Computed values

Compound, Symmetry, Functional, Remark, Net magnetic moment [μB/formula unit]
Pb2 Rb2 S3, C2/c, DFT-PBE, -, 0.00
In3 Pu1, Pm-3m, SCAN+rVV10, not the ground state, 5.86
SnSi35C36, P3m1, HSE06+D3, -, 0.00
B19 Ba3 O7, C2, DFT-r2SCAN, -, 0.00